Simulation summary

[HSE06] K3Ca2SbO6 (space group C2/m): theoretical bandgap = 4.51 eV
[r²SCAN] MgTi4C2Se (space group P-6m2): volume per atom = 14.6 Å³ per atom
[r2SCAN+U] Cs4Mn3V4O15 (space group C2/m): ρ = 3.86 g/cm3, energy relative to competing phases = 36 meV atom⁻¹
[PW91] AgPb3 (space group Pm-3m) (remark: doubtful: it includes the strain energy of another functional's geometry): mixing energy relative to Pb and Ag in the Fm-3m structure = 86.85 meV atom⁻¹
[r2SCAN, of the electrons alone, at long wavelengths] CsYO2 (space group I-42d): refractive index (RI) = 1.771, birefringence Δn = 0.032
[PET-OMAD-S (machine-learned potential)] ordered LiZn0.5Cd0.5As (space group P-4m2): volume per atom = 18.5 Å³ per atom
[HSE06] Au2O(CO3) (space group P-1): theoretical bandgap = 1.20 eV
[r²SCAN] Ca3La2Zn4Te3 (space group P-3m1): volume per atom = 27.8 Å³ per atom
[PBEsol] Zr(SO4)(SeO3) (space group P3): magnetic moment = 0.00 μB/atom
[PET-OMAD-S (machine-learned potential)] CdZn2Se2Te (space group P3m1): single-crystal elastic constant C44 = 17.51 GPa, Voigt-Reuss-Hill Poisson ratio ν_VRH = 0.328, polycrystalline longitudinal sound velocity = 3.779 km/s, transverse sound velocity vt of the polycrystalline aggregate = 1.913 km/s, Debye temperature (elastic) = 215.2 K
[HSE06] WC-type ZrS (space group P-6m2): theoretical bandgap = 0.00 eV; vs experimental value: ZrS (NaCl type, Fm-3m): band gap = 0 eV (a metal, no gap)
[PBE] U4B15 (space group Amm2): magnetic moment = 0.00 μB/atom
[r2SCAN+rVV10] BeAlF5 (space group Cc): volume per atom = 10.5 Å³ per atom
[r2SCAN+rVV10] NiPt(CN)6 (space group Fm-3m): theoretical smallest direct band-gap energy Eg,dir = 3.73 eV
[r2SCAN+rVV10] RbSn2F5 (space group P21/m): formation enthalpy = -2.59 eV atom⁻¹
[PET-OMat-S (machine-learned potential)] rock-salt ZnO: energy difference ΔE with respect to the wurtzite phase = 151.9 meV atom⁻¹
[r2SCAN+rVV10, from the Fermi surface] Ho2CuSb4 (space group P42/nmc): average plasma frequency ωp = 4.95 eV
[self-consistent phonons (a learned potential corrected by r2SCAN, on DFT's structure as the potential relaxed it when warm)] CsK2PdF5 (space group P4/mbm): vibrational contribution to the free energy at 300 K by SCPH with an interatomic potential corrected to the r2SCAN level = -19.8 meV atom⁻¹, SCPH anharmonicity parameter σ at T = 300 K with an interatomic potential corrected to the r2SCAN level = 0.28
[SevenNet-0+D3(BJ) (machine-learned potential)] Bi2Te3 (space group R-3m), sheet, 1 layer: cleaving energy = 0.42 J m-2
[r²SCAN] BiTh2N2 (space group I4/mmm): formation enthalpy = -1.73 eV atom⁻¹
[r2SCAN+rVV10 with independent particles and HSE06's gap, at 589 nm] Cs2PtS2 (space group Immm): Δn at 589 nm (for hν < direct Eg) = 0.667, refractive index at 589 nm (for photon energies below the direct gap) = 2.47
[PBEsol] B1 LiF, +1% biaxial strain in (111), no Poisson relaxation (remark: doubtful): harmonic average of the effective mass of holes over crystal directions = 2.297 mₑ
[r²SCAN] ThFe8Be4 (space group I4/mmm): magnetic moment = 1.40 μB/atom
[PET-OMAD-S+D3(BJ) (machine-learned potential)] beta-InSe, ultrathin sheet, 3 layers thick: cleaving energy = 0.51 J m-2